DFT results

Task: estimate the r2SCAN meta-GGA result for niobium palladium silicide (NbPdSi) [No. 62].
Answer: single-crystal elastic constant C11 301 GPa, single-crystal elastic constant C12 174 GPa, single-crystal elastic constant C13 130 GPa, single-crystal elastic constant C22 283 GPa, single-crystal elastic constant C23 177 GPa and single-crystal elastic constant C33 334 GPa

Q: What does r2SCAN with HSE06 band edges give for a F atom occupying an O lattice site (FO) in AuAsO<sub>4</sub> [No. 15] (Wyckoff site 8f, x = 0.02, y = 0.23, z = 0.07)?
A: The photoluminescence linewidth at 300 K for recombination of a valence-band hole with the defect in charge state 0 is 0.59 eV.